ZrRhGa5 (P4/mmm) / DFT (r2SCAN) / E above hull: 0.0 meV atom⁻¹ / cohesive energy: 4.17 eV/atom / Fermi-level density of states: 0.31 per eV per atom / bare Sommerfeld coefficient: 5.11 mJ/(mol K²) / ρ: 7.66 g cm⁻³
hexagonal Zn2Mn3O8 (P6_3mc, No. 186) / r²SCAN+U / heat capacity at constant volume (50 K): 21 J/(mol K) / heat capacity at constant volume (100 K): 74 J/(mol K) / heat capacity at constant volume (200 K): 173 J/(mol K) / heat capacity at constant volume (298 K): 233 J/(mol K) / heat capacity at constant volume (600 K): 296 J/(mol K) / heat capacity at constant volume (1000 K): 313 J/(mol K)